DFT results

Compound, Symmetry, Case, Method, Remark, Result
CdZnSe2, I-42d, N on Se's site, r2SCAN+rVV10 with HSE06 band edges, -, transition level above valence band (0/-1) 0.07 eV; transition level below conduction band (0/-1) 1.83 eV
HgSe, No. 136, "Ag at the Hg position (Ag_Hg), site fraction 1/16", LDA, -, calculated gap between filled and empty levels 0.000 eV
ErNi2P2, No. 139, -, r²SCAN, -, states at the Fermi level per eV per atom of its element (Er 5d) 0.27; states at the Fermi level per eV per atom of its element (Ni 3d) 0.34; states at the Fermi level per eV per atom of its element (P 3p) 0.17
LiScPuCl6, No. 163, -, r2SCAN+U, -, net magnetic moment 0.67 μB/atom
V2Re, No. 164, -, r²SCAN, -, "resistivity times mean free path, ρλ (in the basal plane) 9.176 10⁻¹⁶ Ω m²; resistivity times mean free path, ρλ (along c) 7.802 10⁻¹⁶ Ω m²"
AlTeI, No. 12, -, r2SCAN+rVV10 shifted to the HSE06 gap, -, refractive index at 589 nm (at 58° from a) 2.36; refractive index at 589 nm (at 31° from c) 2.48; refractive index at 589 nm (along b) 2.50
Sc4CoAu, C2/c, -, r²SCAN, -, states at Fermi level with spin-orbit coupling 0.83 per eV per atom
CaMgPtGa, No. 38, -, r²SCAN, -, "electrons per atom (filled shells, Pt 5d) 9.3; band centre from the Fermi level (filled shells, Pt 5d) -3.52 eV; electrons per atom (filled shells, Ga 4s) 1.5; band centre from the Fermi level (filled shells, Ga 4s) -6.24 eV; electrons per atom (filled shells, Ga 4p) 2.8; band centre from the Fermi level (filled shells, Ga 4p) -2.58 eV"
Ba3O2(AsO4), Cmc21, -, r²SCAN, -, density 4.89 g/cm³
K2Na2Sm4Nb2O13, No. 15, -, r²SCAN, 4f levels left out, energy above hull 0.0 meV/atom; density 5.40 g/cm³
CaCrO4·H2O, No. 61, -, r²SCAN, -, electron mass (along a) 9.8 m_e; electron mass (along b) 12 m_e; electron mass (along c) 23 m_e
Rb2Pb(OH)6, No. 148, -, HSE, -, calculated band gap 3.79 eV
SrO2, No. 62, -, r²SCAN, -, hydrostatic bulk modulus 70.0 GPa
rhombohedral SbI3(0001) surface, No. 148, "terminated by 3 I over 2 Sb, from the bulk band edges", r2SCAN+rVV10, -, surface electron affinity 3.91 eV
Y3Pd3Cu, No. 44, -, r²SCAN, -, formation energy -0.74 eV/atom
Pd (001)/WO3 (010), -, -, r2SCAN+rVV10, this method failed a lab check: a work of adhesion's change between two substrates, work of separation 0.740 J/m²; work of adhesion (at most twice the metal's surface energy) 0.739 J/m²; contact angle 130 degrees
GdCuO2(01-12) surface, No. 166, "terminated by O over GdCu, from the bulk band edges", HSE, -, surface ionization energy 5.33 eV
melt-quenched amorphous Ti18.4Ta12.8O68.8, -, -, r2SCAN+rVV10, a learned potential made the glass, density 5.683 g/cm³; Young's modulus 100.119 GPa; mean coordination of the cations 5.593; mean bond length 1.945 Å; formation energy -3.162 eV/atom
Sc5TiNi6, No. 71, -, r²SCAN, -, elastic constant (C11) 188 GPa; elastic constant (C12) 88.3 GPa; elastic constant (C13) 93.9 GPa; elastic constant (C22) 185 GPa; elastic constant (C23) 93.5 GPa; elastic constant (C33) 160 GPa
MnPt6Ga, P4/mmm, -, r²SCAN, -, "electrons per atom (filled shells, Ga 4p) 2.2; band centre from the Fermi level (filled shells, Ga 4p) -5.01 eV"
Li2BeSiO4, No. 121, -, r2SCAN+rVV10, -, calculated band gap 6.22 eV
Ca2MgN2, No. 12, biaxially strained by -0.5% in the (001) plane, HSE, -, "calculated smallest direct gap 1.192 eV; energy relative to the unstrained cell 0.431 meV/atom; mean in-plane stress, positive in tension -0.804 GPa"
NpNTe, No. 129, -, r2SCAN+rVV10, -, "sizes of spin moments (with spin-orbit coupling, Np) 2.14 μB; sizes of spin moments (with spin-orbit coupling, N) 0.19 μB"
LaYRu2Zn, Imm2, -, r²SCAN, -, field gradient Vzz (Ru) -9.41 ×10²¹ V/m²; field gradient's asymmetry (Ru) 0.46; quadrupole coupling size (Ru) 105 MHz; highest NQR line (Ru) 30.2 MHz; field gradient Vzz (Zn) 9.23 ×10²¹ V/m²; field gradient's asymmetry (Zn) 0.57
RhTiRuO6, No. 163, -, r²SCAN, -, largest spin moment within a sphere 1.29 μB
Zr6FeNi, No. 38, -, r²SCAN, -, largest spin moment within a sphere 1.78 μB
"PtSi on Si(111), with segregated Bi", -, -, r²SCAN, -, interface energy 0.98 J/m²
InAl4P4N, No. 44, -, r²SCAN, -, bulk modulus 99 GPa
Sr3Ni6Sb4P2, No. 71, -, r²SCAN, -, volume 19.3 Å³/atom
K2ZnSbH, No. 11, -, r2SCAN+rVV10, -, "electrons per atom (filled shells, K 3p) 6.0; band centre from the valence band top (filled shells, K 3p) -14.29 eV; electrons per atom (filled shells, Zn 3d) 10; band centre from the valence band top (filled shells, Zn 3d) -6.77 eV; electrons per atom (filled shells, Sb 5s) 1.8; band centre from the valence band top (filled shells, Sb 5s) -8.05 eV"
CaRh3O4, No. 223, -, r²SCAN, -, interband ε2 (0.5 eV) 46; interband ε2 (0.75 eV) 16; interband ε2 (1 eV) 8.2; interband ε2 (1.25 eV) 7.1; interband ε2 (1.5 eV) 7.6; interband ε2 (2 eV) 5.3
GdPtAs, No. 194, -, r²SCAN, -, elastic constant (C11) 225 GPa; elastic constant (C12) 139 GPa; elastic constant (C13) 66.9 GPa; elastic constant (C33) 140 GPa; elastic constant (C44) 47.2 GPa